{"formula": "tetragonal CuHg₂AlS₄", "sg": "I4̄", "xc": "r²SCAN+SOC", "remark": "The undoped crystal's own electrons and holes change the coefficient by 10 μV/K or more up to 10¹⁹ per cm³ at 600 K and up to 10²⁰ at 900 K, and the second set's often at heavier doping and lower temperature too. Those values, of which some even have their sign reversed, hang on the gap, and on giving electrons and holes the same relaxation time. r2SCAN usually makes a gap too narrow. HSE06 gives these bands a gap of 1.33 eV", "undoped a-axis Seebeck coefficient at room temperature [μV K⁻¹]": -668, "undoped a-axis Seebeck coefficient at 600 K [μV K⁻¹]": -321, "undoped a-axis Seebeck coefficient at 900 K [μV K⁻¹]": -215, "intrinsic S_cc(300 K) [μV K⁻¹]": -658, "intrinsic S_cc(600 K) [μV K⁻¹]": -310, "intrinsic S_cc(900 K) [μV K⁻¹]": -209}